Computed values

As on S's site in Ba2P2S6 [P21/c] (site 4e at 0.31 0.53 0.25) was studied in r2SCAN+rVV10 with HSE06 band edges, where its emission width at 300 K (electron capture at charge 0) equals 0.39 eV. Within r2SCAN with HSE06 band edges, Co replacing Nb (CoNb) in T-YNbO4 (remark: further charges may be stable) is found to have an emission width at 300 K (electron capture at charge -1) of 0.62 eV. Within r2SCAN with HSE06 band edges, F on O's site in ZnWO4 [P2/c] (site 4g at 0.28 0.39 0.06) (remark: further charges may be stable) is found to have an emission width at 300 K (hole capture at charge 0) of 0.62 eV. Nb replacing Ti (NbTi) in ordered Hf0.5Ti0.5O2 [I41/a] was studied in r2SCAN with HSE06 band edges (remark: further charges may be stable), where its emission width at 300 K (hole capture at charge 0) equals 0.60 eV. Sc replacing Mg (ScMg) in T2-MgAl2C2 was studied in r2SCAN with HSE06 band edges (remark: further charges may be stable), where its emission width at 300 K (hole capture at charge 0) equals 0.38 eV. O replacing Sb (OSb) in MgGeSb2 [I-42d] was studied in r2SCAN+rVV10 with HSE06 band edges, where its emission width at 300 K (electron capture at charge 0) equals 0.30 eV. N replacing Ge (NGe) in ordered Ge0.1875Si0.8125 [P1] (site 1a at 0 0 0) was studied in r2SCAN with HSE06 band edges, where its emission width at 300 K (hole capture at charge -1) equals 0.26 eV. Rh on Zn's site in wurtzite ZnO [P63mc] was studied in DD-RSH-CAM, where its emission width at 300 K (electron capture at charge +1) equals 0.77 eV. Within r2SCAN with HSE06 band edges, Al replacing Si (AlSi) in Na2MgSi5O12 [P2/c] (site 2f at 0.5 0.85 0.25) (remark: further charges may be stable) is found to have an emission width at 300 K (electron capture at charge 0) of 0.94 eV. Within r2SCAN with HSE06 band edges, a Sr-on-In antisite (SrIn) in CaFe2O4-type SrIn2O4 (site 4c at 0.07 0.25 0.39) is found to have an emission width at 300 K (electron capture at charge 0) of 0.55 eV. An interstitial H atom (H_i) in ZnAu2F8 [P21/c] was studied in r2SCAN with HSE06 band edges, where its emission width at 300 K (hole capture at charge 0) equals 0.59 eV. Within r2SCAN with HSE06 band edges, Si replacing O (SiO) in ferroelectric orthorhombic ZrO2 (site 4a at 0.13 0.43 0.36) (remark: further charges may be stable) is found to have an emission width at 300 K (hole capture at charge +2) of 0.65 eV. A vacancy on the Ca sublattice (VCa) in takedaite (Ca3(BO3)2) was studied in r2SCAN with HSE06 band edges (remark: further charges may be stable), where its emission width at 300 K (electron capture at charge -1) equals 0.82 eV. Si on Sb's site in kyawthuite (BiSbO4) [C2/c] was studied in r2SCAN with HSE06 band edges, where its emission width at 300 K (electron capture at charge 0) equals 0.66 eV. Within r2SCAN with HSE06 band edges, a vacancy on the S sublattice (VS) in KPt2S3 [R-3m] is found to have an emission width at 300 K (electron capture at charge +1) of 0.28 eV. Within r2SCAN with HSE06 band edges, N replacing O (NO) in Li2Ti6O13 [C2/m] (site 4i at 0.3 0 0.57) (remark: further charges may be stable) is found to have an emission width at 300 K (electron capture at charge 0) of 0.71 eV.